DFT results

With Boltzmann equation in the hybrid HSE06, with Al's mass set to 69.7, we obtain for orthorhombic ZnAl2GeN4 (Pmn2_1) (temperature: 300, mass of: Al, mass: 69.7) a coherence fraction κ_C/κ_L at room temperature (HSE06 phonon BTE, one element's mass changed) of 0.23 %, a Γ_4ph/Γ_total of heat-carrying modes (300 K, BTE, HSE06, modified mass for one element) of 3.1 %, a phonon mean free path at 50% cumulative lattice thermal conductivity at room temperature (BTE, HSE06, one element's mass changed) of 516.3 nm, an a-axis lattice thermal conductivity at room temperature (BTE, HSE06, atomic mass of one element modified) of 91.65 W m⁻¹ K⁻¹, a HSE06 phonon thermal conductivity in the b direction at room temperature from Boltzmann transport theory with one element's mass artificially altered of 92.23 W m⁻¹ K⁻¹ and a HSE06 phonon thermal conductivity in the c direction at room temperature from the Boltzmann transport equation with the mass of one atomic species changed of 100.36 W m⁻¹ K⁻¹. Calculations on Cu2HgSiTe2Se2 (Fmm2) (temperature: 300, mass of: Hg, mass: 65.0) with Boltzmann equation in the hybrid HSE06, with Hg's mass set to 65 yield a coherence fraction κ_C/κ_L at room temperature (HSE06 phonon BTE, one element's mass changed) of 9.54 %, a Γ_4ph/Γ_total of heat-carrying modes (300 K, BTE, HSE06, modified mass for one element) of 30.6 %, a phonon mean free path at 50% cumulative lattice thermal conductivity at room temperature (BTE, HSE06, one element's mass changed) of 40.1 nm, an a-axis lattice thermal conductivity at room temperature (BTE, HSE06, atomic mass of one element modified) of 1.51 W m⁻¹ K⁻¹, a HSE06 phonon thermal conductivity in the b direction at room temperature from Boltzmann transport theory with one element's mass artificially altered of 1.27 W m⁻¹ K⁻¹ and a HSE06 phonon thermal conductivity in the c direction at room temperature from the Boltzmann transport equation with the mass of one atomic species changed of 1.23 W m⁻¹ K⁻¹.